DFT results

monoclinic C2CdN2Se2 in P21/c was studied in optB88-vdW, where its unit cell volume (14 atoms) equals 286.1 Å³.

Within r2SCAN+U, triclinic SrMn2(PO4)2 in P-1 is found to have a unit cell volume (52 atoms) of 687.4 Å³ and a volume per atom of 13.22 Å³.

tetragonal CuSbAs2 in I-42d was studied in r2SCAN meta-GGA, where its unit cell volume equals 386.7 Å³, its number of formula units Z equals 4 and its volume per atom equals 24.17 Å³.

orthorhombic CaLuSi2 in Amm2 was studied in PET-OMat-S (machine-learned potential), where its unit cell volume equals 173.2 Å³ and its number of atoms in the cell equals 8.

Within HSE06 hybrid DFT, orthorhombic chromium(II) orthosilicate in Fddd is found to have a unit cell volume (56 atoms) of 623.8 Å³.

Na2SnSe3 in P21/c was studied in r2SCAN+rVV10, where its unit cell volume equals 655.9 Å³ and its number of formula units Z equals 4.

monoclinic InBiS in C2/m was studied in PET-OMat-S+D3(BJ) (machine-learned potential), where its unit cell volume equals 343.9 Å³ and its number of formula units Z equals 4.

cubic PdAl in P213 was studied in r2SCAN meta-GGA, where its unit cell volume equals 115.2 Å³ and its number of formula units Z equals 4.